Calculated properties

Calculations on Ti₃Mn [No. 71] with r²SCAN yield a unit cell volume of 121.1 Å³ and a number of formula units Z of 2.

With PET-MAD-S 1.6 (machine-learned potential), we obtain for Ta₃Au [No. 123] a unit cell volume (Z = 1) of 70.70 Å³ and a volume per atom of 17.68 Å³.

Calculations on KZn4Bi3 [P4/mmm] with r²SCAN yield a cell volume V (Z = 1) of 224.9 Å³ and a volume per atom of 28.11 Å³.

Calculations on LuThP₂ [No. 123] with r²SCAN yield a unit cell volume (Z = 1) of 94.08 Å³.

Calculations on Sn2Pb3Ge5 [I-4m2] with GGA-PBEsol yield a cell volume V (Z = 2) of 607.1 Å³.

With LDA, we obtain for A15 V₃Ni a conventional cell volume of 95.25 Å³ and a number of atoms in the cell of 8.

With r²SCAN, we obtain for CdZnO₂ [No. 31] a volume of the conventional unit cell of 110.3 Å³ and a number of formula units Z of 2.

With PET-OMAD-S+D3(BJ) (machine-learned potential), we obtain for CsMg₂Zn₂As₃ [No. 47] a conventional cell volume (Z = 1) of 182.0 Å³.

Calculations on Yb2ScTaO6 [P-1] with r²SCAN yield a volume of the unit cell of 264.6 Å³, a number of formula units Z of 2 and a volume per atom of 13.23 Å³.

Calculations on Pt₂P [No. 123] with MACE-MPA-0 (machine-learned potential) yield a unit cell volume of 48.09 Å³, a number of formula units Z of 1 and a volume per atom of 16.03 Å³.

Calculations on LiZn₃BO₅ [No. 1] with r²SCAN yield a unit cell volume (10 atoms) of 98.20 Å³ and a volume per atom of 9.820 Å³.

Calculations on ordered Ga₀.₅Al₀.₅N [No. 8] with r²SCAN yield a unit cell volume (16 atoms) of 174.5 Å³.

With r2SCAN+rVV10, we obtain for C₂H₆O₂Se [No. 15] a cell volume V of 419.3 Å³, a number of formula units Z of 4 and a volume per atom of 9.530 Å³.

With vdW-DF3-opt2, we obtain for Sc₄Sb₂PS [No. 65] a unit cell volume of 346.5 Å³ and a number of formula units Z of 2.

With r²SCAN, we obtain for Sc₄O₃S₃ [No. 10] a volume of the unit cell (10 atoms) of 157.4 Å³ and a volume per atom of 15.74 Å³.

With r2SCAN+rVV10, we obtain for Li₄Pm₃TmTe₈ [No. 166] a unit cell volume (hexagonal axes, Z = 3) of 1403 Å³.

Calculations on Zr₂TiCo₆Ge₃ [No. 71] with r²SCAN yield a unit cell volume (24 atoms) of 318.1 Å³.

Calculations on LiRuO₂ [No. 12] with r²SCAN yield a conventional cell volume (16 atoms) of 147.8 Å³ and a volume per atom of 9.240 Å³.

Calculations on BaSr₇Cu₃Co₅O₂₄ [No. 8] with r2SCAN+U yield a unit cell volume of 914.4 Å³ and a number of atoms in the cell of 80.

Calculations on Lu2Hf2O7 [C2/m] with r2SCAN+D3(BJ)-ATM yield a conventional cell volume of 341.0 Å³ and a number of atoms in the cell of 22.

Calculations on C8H5BrN2O6 [P-1] with rVV10 yield a volume of the unit cell of 497.8 Å³, a number of formula units Z of 2 and a volume per atom of 11.31 Å³.

Calculations on AgAlCr₄S₈ [No. 216] with HSE06 yield a unit cell volume (Z = 4) of 1028 Å³.

With GGA-PBE, we obtain for CsCd₄As₃ [No. 12] a unit-cell volume (Z = 2) of 466.4 Å³.

Calculations on RuPt₂AuAl₂ [No. 115] with GGA-PBEsol yield a volume of the unit cell of 103.8 Å³ and a number of formula units Z of 1.

Calculations on cubic Laves phase ZrZn₂ with GGA-PBEsol yield a cell volume V (Z = 8) of 383.6 Å³.

With r2SCAN+SOC, we obtain for BaZnAl₃ [No. 107] a unit-cell volume (10 atoms) of 227.0 Å³ and a volume per atom of 22.70 Å³.

With HSE06, we obtain for SrB4O7 [Pnma] a volume of the unit cell of 402.7 Å³ and a number of atoms in the cell of 48.

Calculations on TiHf3O8 [C2/m] with vdW-DF2 yield a unit cell volume of 305.3 Å³ and a number of formula units Z of 2.

With vdW-DF-cx, we obtain for BaHgSe₂ [No. 36] a cell volume V of 479.0 Å³, a number of atoms in the cell of 16 and a volume per atom of 29.94 Å³.

Calculations on T2-phase sodium niobate with LDA yield a unit cell volume of 115.6 Å³ and a number of formula units Z of 2.

With r²SCAN, we obtain for rock-salt scandium arsenide [No. 225] a volume of the unit cell (Z = 4) of 164.1 Å³.

Calculations on CuPt [P-6m2] with MACE-MPA-0 (machine-learned potential) yield a unit cell volume (2 atoms) of 28.00 Å³.